Simulation summary

ZrS2 on MoSe2
functional: r2SCAN+rVV10
binding energy per unit area: 15.5 meV/Å²
interlayer spacing: 3.44 Å
interface dipole potential step: 0.0928 eV